First-principles data

formula & symmetry & case & functional & remark & result & measured \\
\hline
delta-TiH₂ & No. 225 & - & revTPSS & - & E_form -0.52 eV/atom & formation enthalpy -144 kJ/mol (cubic, 298 K) \\
RuZnSn₄ & No. 140 & neutral V_Zn center, calculated in a cell of 24 atoms & r2SCAN+SOC & doubtful & near-Fermi-level density of states (DOS, window half-width ≈ 0.4 eV) 0.233 states/eV per atom & - \\
NbWMoMn & No. 216 & - & DFT-r2SCAN & - & interband imaginary permittivity ε″ at 0.5 eV 100; interband imaginary permittivity ε″ at 0.75 eV 43; interband imaginary permittivity ε″ at 1 eV 36; interband imaginary permittivity ε″ at 1.25 eV 70; interband imaginary permittivity ε″ at 1.5 eV 64; interband imaginary permittivity ε″ at 2 eV 35 & - \\
Ba2CaCr2O6 & I4/mmm & at 600 K & r2SCAN+U & - & third-order anharmonic force in classically sampled thermal configurations as a percent of the harmonic force 23; percent of heat-carrying phonon scattering due to four-phonon processes 9; percent of lattice heat conduction due to interband phonon tunneling 14 & - \\
La₂Zn₁₅In₂ & No. 166 & - & DFT-r2SCAN & - & shortest Zn–Zn bond length 2.57 Å; shortest In–In bond length 2.77 Å; nearest-neighbour bond length d(La–In) 3.16 Å & - \\
Ca₄(CN₂)N₂ & No. 62 & V_N center, Wyckoff position 4c at (0.5, 0.25, 0.62) & r2SCAN with HSE06 band edges & further charges may be stable & zero-phonon line for electron capture in charge state +2 1.62 eV; Franck–Condon shift for electron capture at charge +2 0.47 eV; ⟨ħω⟩ (e⁻ capture, initial q = +2) 54 meV; Huang–Rhys factor S (lower bound, electron capture, q = +2) 8.6; emission peak energy for radiative electron capture in charge state +2 1.15 eV & - \\
AgTi₂(AsO₄)₃ & No. 167 & - & DFT-r2SCAN & - & principal EFG component Vzz at the As site 2.60 ×10²¹ V/m²; As-site field-gradient asymmetry parameter 0.47; unsigned quadrupole coupling constant (QCC) of As 19.6 MHz; maximum arsenic nuclear quadrupole resonance (NQR) frequency 10.1 MHz & - \\
Zr3TaC4 & Pm-3m & - & DFT-r2SCAN & - & partial DOS of Zr 4d states at EF per eV and Zr atom 0.19; partial DOS of Ta 5d states at EF per eV and Ta atom 0.31; partial DOS of C 2p states at EF per eV and C atom 0.16 & - \\
CaNiScO₄ & No. 19 & - & r2SCAN+U & - & volume per atom 11.3 Å³/atom & - \\
Ca₂BN₂Cl & No. 62 & - & DFT-r2SCAN & - & bulk modulus divided by modulus of rigidity 2.40; longitudinal acoustic velocity 6.41 km/s; shear sound velocity 3.32 km/s; vm 3.71 km/s; Debye temperature TD 430 K; κL,min 1.1 W/m·K & - \\
spinel MnSc₂Se₄ & - & at T = 600 K & DFT-r2SCAN & - & median free path of the heat carriers 46 nm; median phonon group velocity (heat-carrying modes) 2.2 km/s; median phonon lifetime (heat-carrying modes) 17 ps & - \\
Cd4TeSe3 & Pmm2 & Se on Cd's site, site 1a at 0 0 0 & r2SCAN+rVV10 with HSE06 band edges & - & zero-phonon line for electron capture in charge state +1 1.02 eV; Franck–Condon shift for electron capture at charge +1 0.55 eV; ⟨ħω⟩ (e⁻ capture, initial q = +1) 16 meV; classical barrier for nonradiative electron capture in the +1 charge state 0.10 eV; emission peak energy for radiative electron capture in charge state +1 0.46 eV; FWHM at room temperature of the luminescence from electron capture by a centre of charge +1 0.40 eV & - \\
amorphous SiN (atomic ratio Si:N = 42.9:57.1) & - & Fe_Si center, mean of the individual site values & DFT-HSE06 & this method failed its lab check in oxides; a learned potential made the glass; the carrier often lies away from the defect & (-1/0) defect level above the top of the valence band 0.73 eV; (-1/0) defect level below the bottom of the conduction band 3.48 eV; (-3/-2) defect level above the top of the valence band 3.77 eV; (-3/-2) defect level below the bottom of the conduction band 0.44 eV & - \\
Sc₂PtCu₂ & No. 71 & - & DFT-r2SCAN & - & average volume of scandium atoms by Bader partitioning 11.0 Å³; average volume of platinum atoms by Bader partitioning 26.5 Å³; average volume of copper atoms by Bader partitioning 17.0 Å³ & - \\
monazite-type PuPO₄ & - & - & r2SCAN+U & - & nearest-neighbour bond length d(P–O) 1.53 Å; nearest-neighbour bond length d(Pu–O) 2.41 Å & - \\
ZrGa & No. 141 & - & DFT-r2SCAN & - & wavenumber shift per unit pressure of the highest-lying mode 3.6 cm-1/GPa; Grüneisen parameter γi of the highest-wavenumber mode 1.74; minimum of −∂ln ωi/∂ln V over modes with ωi ≥ 50 cm-1 0.9; bulk modulus 122 GPa & - \\
Ni3Zn2Si & Cmmm & - & DFT-r2SCAN & - & average Bader charge of Ni -0.34 e; average Bader charge of Zn 0.28 e; average Bader charge of Si 0.45 e & - \\
BaAl₄O₇ & No. 62 & - & DFT-r2SCAN & - & m*h,∥c 6.8 mₑ; hole effective mass along the b axis 7.3 mₑ; hole effective mass along a 21 mₑ & - \\
Y₂ScInN & No. 123 & - & revTPSS & - & E_form -1.12 eV/atom & - \\
Na2Cr2AsSe6 & C2/m & - & DFT-r2SCAN & - & unsigned quadrupole coupling constant (QCC) of Cr 3.20 MHz; maximum chromium nuclear quadrupole resonance (NQR) frequency 1.62 MHz; principal EFG component Vzz at the As site -2.55 ×10²¹ V/m²; As-site field-gradient asymmetry parameter 0.20; unsigned quadrupole coupling constant (QCC) of As 19.2 MHz; maximum arsenic nuclear quadrupole resonance (NQR) frequency 9.65 MHz & - \\
W₂Mo₂S₅Te₃ & No. 156 & neutral V_Te center (site 1 of 3), vs. pure elements, 48 atoms/cell & r2SCAN+rVV10 & - & ΔEf 1.89 eV & - \\
Pt₅HgP & No. 123 & - & DFT-r2SCAN & - & elastic stiffness C11 288 GPa; elastic stiffness C12 235 GPa; elastic stiffness C13 155 GPa; elastic stiffness C33 303 GPa; elastic stiffness C44 45.0 GPa; elastic stiffness C66 122 GPa & - \\
Cd₂SnSiAsSb₃ & No. 1 & - & PBEsol+D3(BJ) & doubtful: it includes the strain energy of another functional's geometry & E_form 0.10 eV/atom & - \\
Ti₂TaSn & No. 131 & - & DFT-r2SCAN & - & unit-cell parameter a 5.232 Å; c 5.289 Å; ρ 9.069 g/cm³; mean distance to the closest neighbouring atom 2.689 Å; shortest bond length from Ta to its first coordination sphere 2.644 Å; longest center-to-vertex distance in the Ta coordination polyhedron 3.205 Å & - \\
Heusler ScPd₂In & No. 225 & wavelength: 800, thickness: 10 & DFT-PBEsol & - & b* component in CIE L*a*b* color space -1; CIE 1976 a,b chroma 1; integrated solar absorptance A_sol of an optically flat surface 41 %; visible light transmission (VLT) at 10 nm film thickness 47 %; bandwidth of hyperbolic dispersion 0.00 eV; 800 nm reflectivity contrast between light polarizations 0 points & - \\
ScNiAg₃Bi₃ & No. 156 & - & r2SCAN+rVV10 & - & net magnetization 0.00 μB per atom & - \\
YInMo2O8 & P-3m1 & - & r2SCAN+U & - & E_form -2.29 eV/atom & - \\
LaScPd2Si2 & P-3m1 & - & DFT-r2SCAN & - & elastic stiffness C11 223 GPa; elastic stiffness C12 88.7 GPa; elastic stiffness C13 64.6 GPa; elastic stiffness C33 161 GPa; elastic stiffness C44 48.4 GPa; elastic stiffness C14 11.5 GPa & - \\
C₁₆H₂₄Cl₄CuN₂ & No. 5 & - & DFT (LDA) & doubtful & harmonic mean of the directional hole effective masses 8.667 mₑ & - \\
hexagonal HgO & - & Tl_Hg center, 1/12 substitution & r2SCAN+rVV10 & - & unit-cell parameter a 3.530 Å; c 8.728 Å; ⟨d⟩ from the doped site to its 2 NNs 2.173 Å; per-atom volume change ΔV/V0 -1.524 % & - \\
MgIn₂N₂ & No. 166 & Liᵢ center & a hydrogen-like model (on r2SCAN's band mass) & a hydrogen-like estimate & depth of the donor charge transition level from the CBM 0.00 eV; ionisation energy of the defect's deepest level with respect to the closer band edge 0.00 eV & - \\
NiCO₃ & No. 62 & - & r2SCAN+U & - & electron density-of-states effective mass 24 mₑ; effective density of states in the conduction band at room temperature 3e+21 per cm³; gap to the next-higher conduction band in the same spin channel 0.00 eV; effective mass of a hole (m*h) 3.7 mₑ; m*_DOS,h 6.8 mₑ; effective density of states at the valence band edge at room temperature 4.4e+20 per cm³ & - \\